Computed values

[a learned potential, quasi-harmonic to first order, on a structure that the potential relaxed and DFT didn't] yttrium monophosphide in Fm-3m, no. 225: thermal expansion coefficient along the c axis at 300 K from a machine-learned potential = 8.4 ppm/K